DFT results

r2SCAN gives Ga3GeLa (Cmcm) an optical dielectric constant (real part, 633 nm) of -2.4 and an imaginary part of the relative permittivity at 633 nm of 32.
r2SCAN gives Al2Au3Zr (P63/mmc) an optical dielectric constant (real part, 633 nm) of -2.7 and an imaginary part of the relative permittivity at 633 nm of 18.
r2SCAN predicts that AlCu2LaZn (I-4m2) has an optical dielectric constant (real part, 633 nm) of -5.4 and an imaginary part of the relative permittivity at 633 nm of 15.
r2SCAN predicts that AuCa2Ga12 (P4/mmm) has an optical dielectric constant (real part, 633 nm) of 2.0 and an imaginary part of the relative permittivity at 633 nm of 29.
r2SCAN gives TaNb2W (F-43m) an optical dielectric constant (real part, 633 nm) of -2.0 and an imaginary part of the relative permittivity at 633 nm of 17.
r2SCAN gives Au5In4Sn (I4/m) an optical dielectric constant (real part, 633 nm) of -30 and an imaginary part of the relative permittivity at 633 nm of 21.
r2SCAN gives Hf3PtAl3Si2 (P-62m) an optical dielectric constant (real part, 633 nm) of 6.4 and an imaginary part of the relative permittivity at 633 nm of 25.
r2SCAN gives Ca2CuMg3 (P63/mmc) an optical dielectric constant (real part, 633 nm) of -16 and an imaginary part of the relative permittivity at 633 nm of 7.7.
r2SCAN predicts that Pt2RhZn8 (Immm) has an optical dielectric constant (real part, 633 nm) of -4.4 and an imaginary part of the relative permittivity at 633 nm of 16.
r2SCAN+rVV10 gives As2Eu4O (I4/mmm) an optical dielectric constant (real part, 633 nm) of 6.6 and an imaginary part of the relative permittivity at 633 nm of 4.1.
r2SCAN+rVV10 gives In3Sc3Se8Ti (R-3m) an optical dielectric constant (real part, 633 nm) of 9.5 and an imaginary part of the relative permittivity at 633 nm of 5.8.
r2SCAN gives IrZn8 (I4/mmm) an optical dielectric constant (real part, 633 nm) of -17 and an imaginary part of the relative permittivity at 633 nm of 19.
r2SCAN predicts that CuS2Y3 (Immm) has an optical dielectric constant (real part, 633 nm) of 1.1 and an imaginary part of the relative permittivity at 633 nm of 10.
r2SCAN gives Au4HfY (P4/mmm) an optical dielectric constant (real part, 633 nm) of 8.5 and an imaginary part of the relative permittivity at 633 nm of 21.
r2SCAN gives GePt2Rh (Fmmm) an optical dielectric constant (real part, 633 nm) of 4.6 and an imaginary part of the relative permittivity at 633 nm of 32.
r2SCAN predicts that AuCoLa2 (Amm2) has an optical dielectric constant (real part, 633 nm) of -6.7 and an imaginary part of the relative permittivity at 633 nm of 21.
r2SCAN predicts that Ru2V3W (P4/mmm) has an optical dielectric constant (real part, 633 nm) of 6.8 and an imaginary part of the relative permittivity at 633 nm of 33.
r2SCAN predicts that Pt2Y4Zn5 (P2/m) has an optical dielectric constant (real part, 633 nm) of -8.2 and an imaginary part of the relative permittivity at 633 nm of 13.
r2SCAN predicts that HfMo5V4 (P4/mmm) has an optical dielectric constant (real part, 633 nm) of -2.6 and an imaginary part of the relative permittivity at 633 nm of 27.
r2SCAN predicts that ScTi4N5 (Immm) has an optical dielectric constant (real part, 633 nm) of -6.3 and an imaginary part of the relative permittivity at 633 nm of 2.7.
r2SCAN gives Ba2Au6GaGe (Immm) an optical dielectric constant (real part, 633 nm) of -5.5 and an imaginary part of the relative permittivity at 633 nm of 12.
r2SCAN gives Ca2PPd2Pt6 (Amm2) an optical dielectric constant (real part, 633 nm) of -8.6 and an imaginary part of the relative permittivity at 633 nm of 23.
r2SCAN gives AlRu2Sn (P4/mmm) an optical dielectric constant (real part, 633 nm) of 8.7 and an imaginary part of the relative permittivity at 633 nm of 8.5.
r2SCAN gives ScCu (Pnma) an optical dielectric constant (real part, 633 nm) of -4.3 and an imaginary part of the relative permittivity at 633 nm of 12.
r2SCAN gives AlMn2Ta (P4/mmm) an optical dielectric constant (real part, 633 nm) of 3.6 and an imaginary part of the relative permittivity at 633 nm of 18.
r2SCAN predicts that Au4La3Sr (P4/mmm) has an optical dielectric constant (real part, 633 nm) of -8.7 and an imaginary part of the relative permittivity at 633 nm of 15.
r2SCAN gives Zn2Zr3 (P4/mmm) an optical dielectric constant (real part, 633 nm) of 4.2 and an imaginary part of the relative permittivity at 633 nm of 25.
r2SCAN predicts that Al16Ca2Pt9 (Immm) has an optical dielectric constant (real part, 633 nm) of -7.4 and an imaginary part of the relative permittivity at 633 nm of 13.
r2SCAN predicts that AuCu2Y4Zn (R-3m) has an optical dielectric constant (real part, 633 nm) of -2.0 and an imaginary part of the relative permittivity at 633 nm of 8.6.
r2SCAN gives Ga3InRh4Sr2 (P-4m2) an optical dielectric constant (real part, 633 nm) of -6.9 and an imaginary part of the relative permittivity at 633 nm of 17.
r2SCAN predicts that Pd4ScYZn2 (R-3m) has an optical dielectric constant (real part, 633 nm) of -3.3 and an imaginary part of the relative permittivity at 633 nm of 8.1.
r2SCAN predicts that Au2La8Pd (C2/m) has an optical dielectric constant (real part, 633 nm) of -12 and an imaginary part of the relative permittivity at 633 nm of 22.